Computed values

formula & space group & case & method & remark & result \\
\hline
Al3BiC3 & R-3m & random alloy & r²SCAN & The cell didn't keep the structure that is given, since its atoms moved up to 1.6 Å from their sites, so its values are those of a distorted form & average Al–C bond length 2.10 angstrom; average Bi–C bond length 2.58 angstrom \\
V2.25Ti0.75O5 & P-1, #2 & random-alloy phase & r2SCAN+U & The cell didn't keep the structure that is given, since the atoms of one kind of site moved 0.08 Å together, so its values are those of a distorted form & average V–O bond length 2.02 angstrom; average Ti–O bond length 1.99 angstrom \\
PbxRh1−xSe (x = 0.733) & Fm-3m, #225 & random-alloy phase & r2SCAN+rVV10 & The cell didn't keep the structure that is given, since its atoms moved up to 1.4 Å from their sites and it was strained by 7%, so its values are those of a distorted form & average Pb–Se bond length 3.14 angstrom; average Rh–Se bond length 2.72 angstrom \\